Computed values

formula & space group & theory & result \\
\hline
orthorhombic FeGeOTe & P2₁2₁2₁ & r²SCAN & antiferromagnetic ordering temperature 317 K; mean-field transition temperature TMF 465 K; Curie–Weiss temperature -510 K; energy span of the magnon dispersion 64 meV; highest magnon speed 32 km/s; magnon velocity (minimum) 23 km/s \\
rhombohedral CoSiF₆ (cobalt hexafluorosilicate) & R3̄ & r2SCAN+U & antiferromagnetic ordering temperature 1.6 K; mean-field transition temperature TMF 2.1 K; Curie–Weiss temperature -1.5 K; energy span of the magnon dispersion 0.38 meV; highest magnon speed 0.20 km/s; magnon velocity (minimum) 0.11 km/s \\
monoclinic AgRuF₅ & C2/c & r²SCAN & antiferromagnetic ordering temperature 20 K; mean-field transition temperature TMF 93 K; Curie–Weiss temperature -98 K \\
tetragonal KMnBr₂F & P4/mmm & r2SCAN+U+rVV10 & antiferromagnetic ordering temperature 89 K; mean-field transition temperature TMF 133 K; Curie–Weiss temperature -159 K; energy span of the magnon dispersion 14 meV; highest magnon speed 7.3 km/s; magnon velocity (minimum) 3.5 km/s \\
monoclinic La₂Fe₂Ge₂C & C2/m & r²SCAN & antiferromagnetic ordering temperature 311 K; mean-field transition temperature TMF 1010 K; Curie–Weiss temperature -1320 K; energy span of the magnon dispersion 331 meV; highest magnon speed 120 km/s; magnon velocity (minimum) 56 km/s \\
monoclinic Pd₂RuF₈ & C2/m & r²SCAN & antiferromagnetic ordering temperature 291 K; mean-field transition temperature TMF 459 K; Curie–Weiss temperature -207 K; energy span of the magnon dispersion 145 meV; highest magnon speed 44 km/s; magnon velocity (minimum) 18 km/s \\
monoclinic Na₂MnS₃ & C2/m & r²SCAN & antiferromagnetic ordering temperature 65 K; mean-field transition temperature TMF 120 K; Curie–Weiss temperature -29 K; energy span of the magnon dispersion 25 meV; highest magnon speed 9.7 km/s \\
trigonal PdHfF₆ & P3̄1c & r²SCAN & antiferromagnetic ordering temperature 15 K; mean-field transition temperature TMF 19 K; Curie–Weiss temperature -20 K; energy span of the magnon dispersion 5.3 meV; highest magnon speed 3.8 km/s; magnon velocity (minimum) 3.1 km/s \\